* BiNiO3 (space group R3): r2SCAN Curie point temperature 207 K, T_MFA 360 K, magnon bandwidth W 658 meV [experiment: BiNiO3 (perovskite, P-1): Curie temperature = 290 K]
* Sc4FeSb (space group C2/c): r2SCAN Curie point temperature 277 K, T_MFA 571 K, Curie-Weiss temperature θCW 571 K, magnon bandwidth W 236 meV
* strontium scandium oxide (Sr2ScO4) (space group I4/mmm): r2SCAN Curie point temperature 214 K, T_MFA 303 K, Curie-Weiss temperature θCW 292 K, magnon bandwidth W 1090 meV
* manganese fluoride (MnF3) (space group Pbam): r2SCAN+U Curie point temperature 208 K, T_MFA 319 K, Curie-Weiss temperature θCW 319 K, magnon bandwidth W 88 meV, quadratic spin-wave dispersion coefficient 77 meV Å², exchange stiffness 2.2 pJ/m [experiment: MnF3 (C2/c): Curie-Weiss temperature = 8 K (Curie-Weiss fit above about 50 K, magnetic susceptibility)]
* Zn2Mn3O8 (space group P63mc): r2SCAN+U Curie point temperature 47 K, T_MFA 111 K, Curie-Weiss temperature θCW 111 K, magnon bandwidth W 34 meV, quadratic spin-wave dispersion coefficient 14 meV Å², exchange stiffness 0.38 pJ/m
* silver nickel platinum oxide (AgNiPtO4) (space group Imma): r2SCAN Curie point temperature 79 K, T_MFA 100 K, Curie-Weiss temperature θCW 100 K, magnon bandwidth W 81 meV
* cobalt manganese vanadium oxide (Co3Mn3V2O16) (space group P1): r2SCAN+U Curie point temperature 8.9 K, T_MFA 71 K, Curie-Weiss temperature θCW 61 K, magnon bandwidth W 45 meV
* rubidium chromium vanadium oxide (RbCrV2O7) (space group P2/c): r2SCAN+U Curie point temperature 12 K, T_MFA 25 K, Curie-Weiss temperature θCW 25 K, magnon bandwidth W 7.1 meV